DFT results

TiMg3CO3 [P4/mmm] by hybrid DFT (HSE06) => calculated band gap 0.00 eV
La6N5F3 [R-3m] by hybrid DFT (HSE06) => calculated band gap 1.38 eV